Calculated properties

Co2Cu3Ni3 (space group Pm) | PBEsol+DMFT | max. long-lived d moment (PM state) 1.269 μ_B | largest unscreened (instantaneous) d-shell local moment 1.722 μ_B | quasi-particle mass in units of the bare band mass 2.937
Co2Si2Zr (space group I4/mmm), Zr-site Sr (SrZr), 1 in 5 | PBEsol+DMFT | max. long-lived d moment (PM state) 0.110 μ_B | largest unscreened (instantaneous) d-shell local moment 1.357 μ_B
CrS4Se2W2 (space group P3m1), neutral missing S atom (VS) (site 3 of 4), 36-atom cell | PBEsol+DMFT | max. long-lived d moment (PM state) 0.116 μ_B | largest unscreened (instantaneous) d-shell local moment 2.060 μ_B
FeMn (space group P-3m1) | PBEsol+DMFT | max. long-lived d moment (PM state) 0.378 μ_B | largest unscreened (instantaneous) d-shell local moment 2.056 μ_B | quasi-particle mass in units of the bare band mass 1.504
Se4SnTi (space group P2221) | PBEsol+DMFT | max. long-lived d moment (PM state) 0.064 μ_B | largest unscreened (instantaneous) d-shell local moment 1.492 μ_B
PdSe2 (space group P21/c), -1% biaxial strain in the (001) plane | PBEsol+DMFT | max. long-lived d moment (PM state) 0.011 μ_B | largest unscreened (instantaneous) d-shell local moment 0.831 μ_B
N4Ta2VW (space group P3m1), -3.6% biaxial strain in the (0001) plane | PBEsol+DMFT | max. long-lived d moment (PM state) 0.030 μ_B | largest unscreened (instantaneous) d-shell local moment 1.673 μ_B | quasi-particle mass in units of the bare band mass 1.044
Co4FeIn5 (space group P4/mmm) | PBEsol+DMFT | max. long-lived d moment (PM state) 1.796 μ_B | largest unscreened (instantaneous) d-shell local moment 2.272 μ_B | quasi-particle mass in units of the bare band mass 2.829
C15 LaNi2 | PBEsol+DMFT | max. long-lived d moment (PM state) 0.031 μ_B | largest unscreened (instantaneous) d-shell local moment 1.025 μ_B | quasi-particle mass in units of the bare band mass 1.288
AgAl2Mn (space group P4/mmm) | PBEsol+DMFT | max. long-lived d moment (PM state) 2.466 μ_B | largest unscreened (instantaneous) d-shell local moment 2.899 μ_B
MoN2NbZr (space group R3m), on the lattice of HfZrNbN2 | PBEsol+DMFT | max. long-lived d moment (PM state) 0.171 μ_B | largest unscreened (instantaneous) d-shell local moment 1.806 μ_B | quasi-particle mass in units of the bare band mass 1.145
Ti3VO8 (space group P2/m) | PBEsol+DMFT | max. long-lived d moment (PM state) 0.981 μ_B | largest unscreened (instantaneous) d-shell local moment 1.544 μ_B
Al3Au2GaTi2 (space group Fmmm) | PBEsol+DMFT | max. long-lived d moment (PM state) 0.168 μ_B | largest unscreened (instantaneous) d-shell local moment 1.664 μ_B | quasi-particle mass in units of the bare band mass 1.155
Ca2MnO4 (dicalcium manganate) (space group Cmce) | PBEsol+DMFT (remark: not the ground state) | max. long-lived d moment (PM state) 2.906 μ_B | largest unscreened (instantaneous) d-shell local moment 3.116 μ_B
SSe5Ti2V (space group P3m1) | PBEsol+DMFT | max. long-lived d moment (PM state) 0.960 μ_B | largest unscreened (instantaneous) d-shell local moment 2.021 μ_B | quasi-particle mass in units of the bare band mass 1.812
Fe6Ge4Mg, slab cut parallel to the (0001) plane, about 13 Å thick (on the ordered crystal's own axes) | PBEsol+DMFT | max. long-lived d moment (PM state) 1.641 μ_B | largest unscreened (instantaneous) d-shell local moment 2.261 μ_B | quasi-particle mass in units of the bare band mass 3.491
TiCl2 (space group Fmm2) | PBEsol+DMFT | max. long-lived d moment (PM state) 0.056 μ_B | largest unscreened (instantaneous) d-shell local moment 1.547 μ_B
AuNiSn (space group I4/mmm) | PBEsol+DMFT | max. long-lived d moment (PM state) 0.115 μ_B | largest unscreened (instantaneous) d-shell local moment 0.968 μ_B | quasi-particle mass in units of the bare band mass 1.368
Co5Ni4 (space group I4/mmm), +1.5% shear strain between [001] and [110] | PBEsol+DMFT | max. long-lived d moment (PM state) 0.951 μ_B | largest unscreened (instantaneous) d-shell local moment 1.654 μ_B | quasi-particle mass in units of the bare band mass 2.419
Pt7Ni (space group Fm-3m), -2% uniaxial strain along [111] | PBEsol+DMFT | max. long-lived d moment (PM state) 0.764 μ_B | largest unscreened (instantaneous) d-shell local moment 1.055 μ_B
AsFe4O11P (space group P1) | PBEsol+DMFT (remark: not the ground state) | max. long-lived d moment (PM state) 4.735 μ_B | largest unscreened (instantaneous) d-shell local moment 4.759 μ_B
LiMgPdSn-type CoFeSiV | PBEsol+DMFT | max. long-lived d moment (PM state) 0.692 μ_B | largest unscreened (instantaneous) d-shell local moment 1.791 μ_B | quasi-particle mass in units of the bare band mass 2.139
Cd5Mn3Se4Te4 (space group R3m) | PBEsol+DMFT (remark: not the ground state) | max. long-lived d moment (PM state) 4.530 μ_B | largest unscreened (instantaneous) d-shell local moment 4.570 μ_B
Cr5Fe3Mn3Si5 (space group R3m), -1.5% biaxial strain in the (0001) plane | PBEsol+DMFT | max. long-lived d moment (PM state) 2.320 μ_B | largest unscreened (instantaneous) d-shell local moment 2.792 μ_B
Al6FeSi2 (10-10) surface (space group P-62m), 11.5 Å film | PBEsol+DMFT | max. long-lived d moment (PM state) 0.213 μ_B | largest unscreened (instantaneous) d-shell local moment 1.622 μ_B | quasi-particle mass in units of the bare band mass 1.154
B2Co2LaO3Y2 (space group I4/mmm) | PBEsol+DMFT | max. long-lived d moment (PM state) 0.000 μ_B | largest unscreened (instantaneous) d-shell local moment 1.333 μ_B | quasi-particle mass in units of the bare band mass 1.095
cubic Laves phase Co2Y (space group Fd-3m) | PBEsol+DMFT | max. long-lived d moment (PM state) 0.336 μ_B | largest unscreened (instantaneous) d-shell local moment 1.482 μ_B | quasi-particle mass in units of the bare band mass 1.621
MnNi2RhSe8 (space group C2/m), at 4 GPa | PBEsol+DMFT (remark: not the ground state) | max. long-lived d moment (PM state) 3.089 μ_B | largest unscreened (instantaneous) d-shell local moment 3.345 μ_B
Al2Fe2Ir2MnTi (space group P-4m2), P-4m2 order with 67% unlike pairs | PBEsol+DMFT | max. long-lived d moment (PM state) 3.210 μ_B | largest unscreened (instantaneous) d-shell local moment 3.446 μ_B
Cu2NiO2 (space group P-3m1) | PBEsol+DMFT | max. long-lived d moment (PM state) 1.726 μ_B | largest unscreened (instantaneous) d-shell local moment 1.823 μ_B
ScRhSnAl4 (space group P4/mmm), -1% biaxial strain in the (100) plane | PBEsol+DMFT | max. long-lived d moment (PM state) 0.000 μ_B | largest unscreened (instantaneous) d-shell local moment 1.089 μ_B | quasi-particle mass in units of the bare band mass 1.009
As2CoW (space group P63/mmc) | PBEsol+DMFT | max. long-lived d moment (PM state) 0.125 μ_B | largest unscreened (instantaneous) d-shell local moment 1.334 μ_B | quasi-particle mass in units of the bare band mass 1.191